Simulation summary

[r2SCAN+rVV10] bcc W (110) grown on tetragonal ZnF2 (100), fit 2: smallest cross-interface atomic separation = 2.12 Å, dipole potential step across the interface = -0.641 eV
[HSE03] Ba2Ca2PBiS (I4mm): calculated E_gap = 0.81 eV
[r²SCAN] monoclinic AgBa2Ga (P21/m): calculated E_gap = 0.00 eV
[r²SCAN] orthorhombic B6Cr2Th (Immm): principal component of the electric field gradient at the thorium site = 44.3 ×10²¹ V/m², EFG asymmetry parameter η at the Th site = 0.29, unsigned quadrupole coupling constant (QCC) of Th = 3330 MHz, max. NQR freq. (Th) = 983 MHz, principal component of the electric field gradient at the chromium site = 5.75 ×10²¹ V/m², EFG asymmetry parameter η at the Cr site = 0.51
[r²SCAN] hexagonal AlPd6Sn2 (P-62m): incompressibility = 143 GPa
[r2SCAN+rVV10] monoclinic C10H8F3NO3S (P21): electron density-of-states effective mass = 7.1 m0, conduction-band effective DOS at 300 K = 4.7e+20 cm^-3, gap to the next-higher conduction band = 0.00 eV, hole effective mass = 13 m0, m*_DOS,h = 12 m0, valence-band effective DOS at 300 K = 1.1e+21 cm^-3
[r²SCAN] TiSb2/CdS (0001) Schottky junction: interface energy E_int = 0.16 J/m2
[r²SCAN] orthorhombic B4Fe5La2 (Fmmm): principal component of the electric field gradient at the lanthanum site = -24.3 ×10²¹ V/m², EFG asymmetry parameter η at the La site = 0.54, unsigned quadrupole coupling constant (QCC) of La = 121 MHz, max. NQR freq. (La) = 25.1 MHz, principal component of the electric field gradient at the boron site = 0.55 ×10²¹ V/m², EFG asymmetry parameter η at the B site = 0.02
[r2SCAN shifted to the HSE06 gap + SOC] Cs2BaI2Cl2 (I4/mmm): direct absorption onset at α = 1 μm⁻¹ = 4.76 eV, calculated absorption onset relative to the band gap = 0.07 eV, direct absorption onset at α = 10 μm⁻¹ = 5.34 eV, linear absorption coefficient (direct transitions, 589 nm) = 0.00 per μm, η_max of an ideal 0.5 μm thick solar cell (direct transitions only) = 0.0 %
[r²SCAN] orthorhombic IrSnY (Pnma) (remark: metallic, and in good metals electrons carry most of the heat): B/G ratio = 3.52, compressional wave velocity = 4.12 km s⁻¹, transverse acoustic velocity = 1.87 km s⁻¹, average elastic wave velocity vm = 2.11 km s⁻¹, characteristic Debye temperature Θ = 227 K, minimum lattice thermal conductivity κ_min = 0.57 W m⁻¹ K⁻¹
[r²SCAN] Co–Fe–Ta–B metallic glass (45 at.% Co, 29 at.% Fe, 5 at.% Ta and 21 at.% B) (remark: a learned potential made the glass; this method failed its lab check): κph at 300 K = 0.79 W m⁻¹ K⁻¹
[r2SCAN+rVV10] tetragonal BBaFe (P4/nmm): shear modulus of elasticity = 17.9 GPa, Young's modulus E = 46.3 GPa, Poisson ratio (ν) = 0.30, D_calc = 5.11 g/cc, hydrostatic bulk modulus = 36.9 GPa, A^U = 18